{"formula": "Fr2SnI6", "sg": "Fm-3m", "xc": "r²SCAN+rVV10", "energy above hull [meV/atom]": 0.0, "density [g/cm³]": 5.52, "formation energy with spin-orbit coupling [eV/atom]": -1.056}
{"formula": "C10H4N2S6", "sg": "P-1", "xc": "r²SCAN+rVV10", "energy above hull [meV/atom]": 381, "cohesive energy [eV/atom]": 4.93, "density [g/cm³]": 1.88}
{"formula": "CaGeO3 perovskite", "sg": "Pnma", "xc": "r²SCAN", "strongest Raman line [cm-1]": 337, "strongest Raman line percent of area": 29, "strongest Raman line efficiency [×10⁻⁹ per cm per sr]": 24, "total Raman efficiency [×10⁻⁹ per cm per sr]": 84, "mean electronic permittivity": 4.08}
{"formula": "CuAl3As2Se2", "sg": "P-4m2", "xc": "r²SCAN", "rms displacement along one axis (Al, 0 K) [pm]": 5.2, "rms displacement along one axis (Al, 300 K) [pm]": 9.2, "rms displacement along one axis (Cu, 0 K) [pm]": 5.4, "rms displacement along one axis (Cu, 300 K) [pm]": 13.1, "rms displacement along one axis (As, 0 K) [pm]": 4.1, "rms displacement along one axis (As, 300 K) [pm]": 8.5}
{"formula": "Rb2CuTaSe4", "sg": "Fddd", "case": "Se interstitial", "xc": "r²SCAN+rVV10 with HSE06 band edges", "transition level above valence band (+1/0) [eV]": 0.33, "transition level below conduction band (+1/0) [eV]": 2.58, "transition level above valence band (0/-1) [eV]": 2.33, "transition level below conduction band (0/-1) [eV]": 0.58, "transition level above valence band (-1/-2) [eV]": 2.86, "transition level below conduction band (-1/-2) [eV]": 0.05}
{"formula": "Pmmn Cu3Al(100) on P42/mnm ZnSb2O6(101)", "xc": "r²SCAN+rVV10", "shortest distance across [Å]": 1.74, "interface dipole [eV]": -1.06}
{"formula": "HfV3O9", "sg": "C2", "xc": "r²SCAN+U", "energy of formation [eV per atom]": -2.67}
{"formula": "hexagonal FeGe", "sg": "P6/mmm", "xc": "r²SCAN, for the best-conducting or the mean polarisation", "remark": "above a zero of ε1 at 1.29 eV that is too damped to count", "energy of the lowest plasmon for the best-conducting or the mean polarisation [eV]": 18.98}
{"formula": "MnNi7", "sg": "Fm-3m", "xc": "r²SCAN+DMFT at 600 K with a fixed double counting", "resistivity's change with a tenth of the assumed scattering rate [%]": 40, "paramagnet's electronic thermal conductivity at 600 K by DMFT [W/(m K)]": 40.8}
{"formula": "non-crystalline Hf19.3Al18.6O53.4N8.7", "xc": "r²SCAN+rVV10", "remark": "a learned potential made the glass", "harmonic heat capacity (500 K) [J/(g K)]": 0.438, "harmonic heat capacity (600 K) [J/(g K)]": 0.456}
{"formula": "Sr2InAlTe5", "sg": "Cmc21", "xc": "r²SCAN+rVV10", "mean electron mass [electron masses]": 0.79}
{"formula": "Ca3Au2Zn2As4", "sg": "P-3m1", "xc": "HSE06", "computed band gap [eV]": 0.00}
{"formula": "ErMoO4Cl", "sg": "C2/m", "case": "Cl vacancy", "xc": "r²SCAN with HSE06 band edges", "remark": "further charges may be stable", "emission width at 300 K (hole capture at charge 0) [eV]": 0.74}
{"formula": "zinc-blende ZnSe", "sg": "F-43m", "xc": "r²SCAN+rVV10", "bulk modulus [GPa]": 68, "lab value": "bulk modulus = 62.4 GPa (zincblende)"}
{"formula": "ordered Cd2Mg0.5Hg0.5BeTe4", "sg": "Imm2", "case": "+2.4% shear strain between [001] and [010]", "xc": "PBEsol", "mean electron mass [electron masses]": 0.09}
{"formula": "SrGeF6", "sg": "R-3m", "xc": "PBEsol", "volume [Å³ per atom]": 12.5}
{"formula": "ZnNiPtO4", "sg": "Imma", "xc": "r²SCAN+U", "vibrational free energy (50 K) [meV/atom]": 69, "vibrational free energy (100 K) [meV/atom]": 67, "vibrational free energy (200 K) [meV/atom]": 59, "vibrational free energy (298 K) [meV/atom]": 44, "vibrational free energy (600 K) [meV/atom]": -38, "vibrational free energy (1000 K) [meV/atom]": -202}
{"formula": "TlAgS", "sg": "Pnma", "xc": "r²SCAN", "electron density of states mass [m_e]": 0.58, "effective density of conduction states at 300 K [per cm³]": 1.1e+19, "distance to the next conduction band [eV]": 0.53, "hole mass [m_e]": 0.70, "hole density of states mass [m_e]": 1.1, "effective density of valence states at 300 K [per cm³]": 2.7e+19}
{"formula": "Tl2PuI2Br4", "sg": "Immm", "xc": "r²SCAN+rVV10 shifted to the HSE06 gap", "refractive index at long wavelengths": 2.18, "electronic permittivity": 4.77, "refractive index at 589 nm": 2.36, "birefringence at long wavelengths": 0.088, "birefringence at 589 nm": 0.255, "onset of direct absorption at 1 per μm [eV]": 1.65}
{"formula": "rutile GeO2", "sg": "P42/mnm", "xc": "PBEsol, with HSE06's band energies", "acoustic phonons' share of the electrons' resistance, to the nearest 5% [%]": 5, "momentum relaxation time of electrons [fs]": 65, "electron mobility from full matrix elements, along the best axis [cm²/(V s)]": 510, "size of the Seebeck coefficient with 10¹⁸ electrons per cm³, by that model [μV/K]": 270, "electrons' density-of-states mass on HSE06's bands [mₑ]": 0.27, "electron mobility in the basal plane, where the crystal is tetragonal, trigonal or hexagonal [cm²/(V s)]": 360}
{"formula": "TlGdSe4", "sg": "P4/nbm", "xc": "r²SCAN+rVV10 shifted to the HSE06 gap", "computed onset above band gap [eV]": 1.08, "onset of direct absorption at 10 per μm [eV]": 2.53, "direct absorption at 589 nm [per μm]": 0.00, "efficiency of an ideal solar cell 0.5 μm thick by direct absorption [%]": 7.8}
{"formula": "AgC2N3", "sg": "P3121", "xc": "r²SCAN+rVV10", "energy above hull [meV/atom]": 411, "cohesive energy [eV/atom]": 5.11, "density [g/cm³]": 3.60}
{"formula": "K2ZnHfO4", "sg": "I-4", "xc": "r²SCAN", "distance to the next valence band [eV]": 0.27}
{"formula": "La5SiTe4", "sg": "I4/m", "xc": "r²SCAN+rVV10", "bulk modulus [GPa]": 59}
{"formula": "Ca2Sc2Sb2O", "sg": "I4/mmm", "xc": "r²SCAN", "net moment [μB per atom]": 0.00}
{"formula": "Co2WSi2", "sg": "I4/mmm", "xc": "PET-OMat-S (machine-learned potential)", "shear modulus (Hill average) [GPa]": 84.16, "Young's modulus (Hill average) [GPa]": 223.8, "elastic constant C11 [GPa]": 316.7, "elastic constant C12 [GPa]": 182.8, "elastic constant C13 [GPa]": 152.3, "elastic constant C33 [GPa]": 362.1}
{"formula": "KNaCdSnS4", "sg": "I-4", "case": "+1.5% shear strain between [100] and [001]", "xc": "PET-OMat-S (machine-learned potential)", "energy relative to the unstrained cell [meV/atom]": 0.257, "shear stress [GPa]": 0.193}
{"formula": "TiTaAl2", "sg": "Cmmm", "xc": "PBEsol", "lowest optical phonon at the zone centre (negative if imaginary) [cm⁻¹]": 125.3, "electron-phonon coupling constant λ": 0.448, "electrons' mean free path at 300 K [nm]": 6.617}
{"formula": "CsCu3O2", "sg": "P-3m1", "xc": "HSE06", "computed band gap [eV]": 2.79}
{"formula": "TaVPdAu", "sg": "P4mm", "xc": "r²SCAN", "electrons per atom (filled shells, Au 5d)": 9.6, "band centre from the Fermi level (filled shells, Au 5d) [eV]": -5.03}
{"formula": "Ca3AuZn", "sg": "C2/m", "xc": "r²SCAN", "electrons per atom (filled shells, Au 5d)": 9.9, "band centre from the Fermi level (filled shells, Au 5d) [eV]": -4.84, "electrons per atom (filled shells, Zn 3d)": 10, "band centre from the Fermi level (filled shells, Zn 3d) [eV]": -7.46}
{"formula": "pyrochlore Gd2Ti2O7(110)/tetragonal CuGaS2(110)", "xc": "r²SCAN+rVV10", "work of separation [J/m²]": 0.779, "shortest distance across [Å]": 1.87, "interface dipole [eV]": -1.35}